First-principles data

| Crystal | Theory | CO adsorption energy E$_{ads}$ calculated within the random-phase approximation (RPA) [eV] |
|---|---|---|
| (110) L10 TiGa surface | RPA, on RPBE's structures | -1.15 |